V2NP in P63/mmc
functional: r2SCAN
volume of the conventional unit cell (8 atoms): 87.22 Å³

Sn7Si5 in Cm
functional: PBE
volume of the conventional unit cell: 698.4 Å³
number of atoms in the cell: 24
volume per atom: 29.10 Å³

Hg2STe in R3m
functional: optB88-vdW
volume of the conventional unit cell (hexagonal axes): 386.9 Å³
number of atoms in the cell: 12
volume per atom: 32.24 Å³

Re2S3Te in P3m1
functional: PBE+D3(BJ)
volume of the conventional unit cell: 111.8 Å³
number of formula units Z: 1
volume per atom: 18.64 Å³

SnTa3 in Cmcm
functional: PET-OMat-S (machine-learned potential)
volume of the conventional unit cell (Z = 4): 305.1 Å³

CaK4I6 in R-3c
functional: r2SCAN+rVV10
volume of the conventional unit cell (hexagonal axes): 2736 Å³
number of formula units Z: 6

Sr2Cs2AsSb in P4mm
functional: PBEsol
volume of the conventional unit cell: 258.8 Å³
number of atoms in the cell: 6
volume per atom: 43.13 Å³

PtIrRuMo3 in Amm2
functional: PBEsol
volume of the conventional unit cell: 350.4 Å³
number of atoms in the cell: 24